I4/mcm KInTe2(100) on P-3m1 Ge2Sb2Te5(0001) / r2SCAN+rVV10 / work of separation 0.22 J/m² / shortest distance across 3.67 Å / interface dipole -0.01 eV
R-3m RbLuSe2(0001) on F-43m GaAs(111)B / r2SCAN+rVV10 / work of separation 0.600 J/m² / shortest distance across 3.43 Å / interface dipole -3.46 eV
body-centered cubic Na(100) on a hexagonal Pt₂Si₃(101̄0) substrate, lattice match 2 / r2SCAN+rVV10 / work of separation 1.52 J/m² / shortest distance across 2.95 Å / contact potential -2.33 eV
P-4m2 AlInP2(100) [zincblende (110)] on F-43m ZnSe(110) / r2SCAN+rVV10 / work of separation 1.66 J/m² / shortest distance across 2.31 Å / interface dipole 0.135 eV
bct In(001) on an orthorhombic FeB(110) substrate / r2SCAN+rVV10 / work of separation 1.92 J/m² / shortest distance across 2.44 Å / contact potential -0.723 eV
P41212 Ti5Si4(100) on P63mc CdBr2(0001) [4H polytype] / r2SCAN+rVV10 (remark: this method failed a lab check: work of separation) / work of separation 1.01 J/m²
cubic Rb₂Se(111) on an ε-GaSe(0001) substrate / r2SCAN+rVV10 / work of separation 0.18 J/m² / shortest distance across 3.43 Å / interface dipole -0.84 eV
MoO₃(100) with an Au(111) overlayer / r2SCAN+rVV10 (remark: this method failed a lab check: a work of adhesion's change between two substrates) / work of separation 0.40 J/m² / work of adhesion (at most twice the metal's surface energy) 0.40 J/m² / contact angle 132 degrees
tetragonal Ga₂Te₅(101) on a trigonal MgAl₂C₂(101̄1) substrate / r2SCAN+rVV10 / work of separation 0.74 J/m² / shortest distance across 2.19 Å / interface dipole 1.98 eV
orthorhombic Mo₂C(101) on a tetragonal TiAl(110) substrate / r2SCAN+rVV10 / work of separation 3.88 J/m² / shortest distance across 2.03 Å / contact potential 0.0980 eV
P-31c Ti3O(0001) on Im-3m K(110) / r2SCAN+rVV10 / work of separation 1.00 J/m² / shortest distance across 3.36 Å / contact potential 2.11 eV
Pnma NdRhO3(001) on P-4m2 HgCdTe2(100) [zincblende (110)] / r2SCAN+rVV10 / work of separation 0.817 J/m² / shortest distance across 2.17 Å / interface dipole -0.141 eV
Ga-terminated Ti₂GaC(0001) with a Co(0001) overlayer / r2SCAN+rVV10 (remark: this method failed its lab check) / work of separation 3.65 J/m² / work of adhesion (at most twice the metal's surface energy) 3.65 J/m² / contact angle 64 degrees
TiC(001) with a Sr(001) overlayer / r2SCAN+rVV10 / work of separation 1.28 J/m² / work of adhesion (at most twice the metal's surface energy) 0.837 J/m² / contact angle 0 degrees / spacing 2.58 Å
orthorhombic ZrPtGe(001) on a tetragonal NbP(101) substrate / r2SCAN+rVV10 / work of separation 3.19 J/m² / shortest distance across 2.33 Å / contact potential 0.00 eV
cubic TiC(100) on a trigonal CaIr₂P₂(101̄0) substrate / r2SCAN+rVV10 (remark: this method failed a lab check: work of separation) / work of separation 1.74 J/m²